DFT results

According to r2SCAN+rVV10, a film of TiSi$_{2}$(010) [Fddd] on AgYTe$_{2}$(101) [P-42$_{1}$m] (remark: this method failed a lab check: work of separation) has an interface separation energy of 1.21 J/m². At the HSE06 level, AgMgCo$_{2}$F$_{8}$ (Amm2) shows an electronic contribution to the dielectric constant of 4.10, a refractive index of 2.02, a birefringence of 1.011, a sub-gap reflectivity R of 0.115 and an electronic polarizability of 17.7 Å³ per formula unit. According to r²SCAN, Tm$_{6}$TeO$_{12}$ (R-3) (remark: 4f levels left out) has an energy above the convex hull of 0.0 meV per atom, a theoretical density of 9.06 g/cc and a formation energy with SOC of -3.492 eV/atom. According to r²SCAN, Pb$_{2}$Ir$_{2}$O$_{7}$ pyrochlore has a theoretical energy gap of 0.2 eV.